DFT results

CePdP in P63/mmc; r2SCAN; convex hull distance ΔE_hull: 0.0 meV atom⁻¹; cohesive energy: 5.20 eV/atom; ρ_calc: 7.51 g/cm³